Computed values

Sr2Zn3 in No. 71 by r2SCAN => volume of the unit cell 263.7 Å³, number of formula units Z 2
CuIn in No. 191 by PET-OMAD-S (machine-learned potential) => volume of the unit cell (Z = 3) 108.1 Å³
Nb3Mn3ZnSi2 in No. 190 by r2SCAN => volume of the unit cell 267.5 Å³, number of atoms in the cell 18, volume per atom 14.86 Å³
PaPtP in No. 194 by PBEsol => volume of the unit cell (Z = 4) 222.4 Å³, volume per atom 18.53 Å³
LiLaP2O7 in No. 119 by PET-OMAD-S (machine-learned potential) (remark: doubtful: it relaxed to a cell whose proportions differ from the given one's by over 8%) => volume of the unit cell 239.1 Å³, number of formula units Z 2, volume per atom 10.87 Å³
Ir5Pt in Cmmm by PBEsol => volume of the unit cell 170.4 Å³, number of atoms in the cell 12, volume per atom 14.20 Å³
V6Cr5In in No. 71 by r2SCAN+rVV10 => volume of the unit cell (Z = 2) 308.6 Å³, volume per atom 12.86 Å³
Tl2CO3 in No. 36 by r2SCAN => volume of the unit cell 433.4 Å³, number of atoms in the cell 24
Ag3Rh in No. 221 by PBEsol => volume of the unit cell 63.11 Å³, number of formula units Z 1
Y2PtO5 in No. 12 by r2SCAN => volume of the unit cell 435.8 Å³, number of formula units Z 4, volume per atom 13.62 Å³
Al4CS4 in No. 36 by r2SCAN => volume of the unit cell 709.9 Å³, number of formula units Z 4
CuHgAs in P63mc by HSE06 (remark: doubtful: it relaxed to a cell whose proportions differ from the given one's by over 8%) => volume of the unit cell 129.3 Å³, number of formula units Z 2
SnGe in No. 156 by GFN1-xTB (tight binding) => volume of the unit cell 228.8 Å³, number of atoms in the cell 8
LiPtZn2 in No. 225 by r2SCAN => volume of the unit cell 219.7 Å³, number of atoms in the cell 16
ScCl3 in No. 148 by AM05 (remark: it relaxed far from the starting structure) => volume of the unit cell (hexagonal axes, 24 atoms) 1010 Å³
Ru2Cu in No. 225 by PBE => volume of the unit cell 182.4 Å³, number of formula units Z 4, volume per atom 15.20 Å³